{"compound": "ZnBr3", "space_group": "C2", "method": "PET-OMAD-S (machine-learned potential)", "unit cell volume [Å³]": 527.2, "number of atoms in the cell": 16}
{"compound": "As3Mn3V2", "space_group": "P6_3/mcm", "method": "r2SCAN+rVV10", "unit cell volume [Å³]": 238.1, "number of formula units Z": 2}